bradaczekite (NaCu4(AsO4)3)
functional: r2SCAN meta-GGA
c-axis hole mass m_h,c: 2.1 m₀
hole effective mass perpendicular to the bc plane: 14 m₀

monoclinic C9H8N2O2S (P21)
functional: r2SCAN+rVV10
c-axis hole mass m_h,c: 2.3 m₀
hole effective mass along b: 10 m₀
m_h* along a: 22 m₀

monoclinic LiLuCl4 (P2/c)
functional: r2SCAN+rVV10
valence-band hole effective mass at an angle of 12° to a: 1.5 m₀
hole eff. mass (12° from ab-plane normal): 6.5 m₀
hole effective mass along b: 24 m₀

orthorhombic KVPO4·H2O (Pmn21)
functional: r2SCAN+U
m_h* along a: 7.0 m₀
c-axis hole mass m_h,c: 17 m₀

hexagonal AgCuSc2O4 (P-6m2)
functional: r2SCAN meta-GGA
ab-plane hole mass: 2.5 m₀

tetragonal CoFeAlO4 (P41)
functional: r2SCAN+U
ab-plane hole mass: 1.5 m₀
c-axis hole mass m_h,c: 3.6 m₀

monoclinic iron orthovanadate (C2/m)
functional: r2SCAN+U
hole effective mass along b: 1.4 m₀
valence-band hole effective mass at an angle of 2° to a: 3.8 m₀
hole eff. mass (2° from ab-plane normal): 30 m₀

Mg2SnSe4 (Pnma)
functional: r2SCAN+rVV10
hole effective mass along b: 1.2 m₀
m_h* along a: 1.7 m₀
c-axis hole mass m_h,c: 2.3 m₀